Sc5SbTe5 in Cm, spin-orbit: if heavy | Eliashberg theory (on r²SCAN's linear response, with PBEsol's spin-orbit correction) | superconducting temperature by isotropic Eliashberg theory 0.0 K | superconducting temperature by anisotropic Eliashberg theory in r2SCAN, with any correction for spin-orbit coupling 0.0 K | electron-phonon coupling λ 0.27 | logarithmic mean energy of the phonons that couple in r2SCAN, with any correction for spin-orbit coupling 15.4 meV | Sommerfeld coefficient γ in r2SCAN, with any correction for spin-orbit coupling 15.74 mJ/(mol K²) | product of λ and the phonons' mean square energy in r2SCAN, with any correction for spin-orbit coupling 91 meV²
ordered Cd0.5Zn0.5S in P-4m2, In(Cd) center | DD-RSH-CAM | transition level above valence band (+1/0) 3.12 eV | transition level below conduction band (+1/0) 0.03 eV
ordered Ge0.5Si0.5S2 in I-4, S(Si) center | r²SCAN with HSE06 band edges | transition level above valence band (+2/+1) 0.65 eV | transition level below conduction band (+2/+1) 2.93 eV | transition level above valence band (+1/0) 1.24 eV | transition level below conduction band (+1/0) 2.34 eV | transition level above valence band (0/-1) 2.44 eV | transition level below conduction band (0/-1) 1.14 eV
lithium cyanamide in I4/mmm, O(N) center | hybrid DFT (HSE06) | transition level above valence band (+1/0) 3.10 eV | transition level below conduction band (+1/0) 1.80 eV | transition level above valence band (0/-1) 3.68 eV | transition level below conduction band (0/-1) 1.21 eV
YGa2 in P6/mmm | PBE0 | lattice constant a 4.192 Å | lattice constant c 4.122 Å [experiment: a = 4.217, c = 4.111 Å (AlB2 type)]
kesterite Cu2ZnGeS4 in I-4 | r²SCAN with spin–orbit coupling (remark: The undoped crystal's own electrons and holes change the coefficient by 10 μV/K or more up to 10¹⁸ per cm³ at 900 K, and the second set's often at heavier doping and lower temperature too. Those values hang on the gap, and on giving electrons and holes the same relaxation time. r2SCAN usually makes a gap too narrow. HSE06 gives these bands a gap of 1.91 eV) | undoped conductivity over relaxation time (600 K) 0.00027 ×10¹⁸ per Ω m s | undoped conductivity over relaxation time (900 K) 0.015 ×10¹⁸ per Ω m s
Sc6Os6Ga17 in Fm-3m, He(i) center | DFT (r2SCAN) | binding energy of one added He atom -0.51 eV | volume that one added He atom takes up 8.1 Å³ | change of the cell's net moment with one He atom added 0.00 μB
Rb2AgVSe4 in Fddd | r²SCAN+rVV10 | vibrational free energy (50 K) 23 meV/atom | vibrational free energy (100 K) 15 meV/atom | vibrational free energy (200 K) -14 meV/atom | vibrational free energy (298 K) -54 meV/atom | vibrational free energy (600 K) -219 meV/atom | vibrational free energy (1000 K) -499 meV/atom
PdAu4Ag3 in I4/mmm | DFT (r2SCAN) | lattice constant a 4.089 Å | lattice constant c 16.30 Å | density 14.84 g/cm³ | mean distance to the nearest neighbour 2.874 Å | shortest distance from Au to its first shell of neighbours 2.868 Å | longest distance from Au to its first shell of neighbours 2.909 Å
SrAg5Zn2 in Immm | DFT (r2SCAN) | nearest neighbours (Ag–Zn) 2.58 Å | nearest neighbours (Sr–Zn) 3.26 Å
Mg8Ir2Bi in Cm | DFT (r2SCAN) | states at the Fermi level 0.32 per eV per atom
C12H20N6O2 in P-1 | r²SCAN+rVV10 | distance to the next valence band 0.29 eV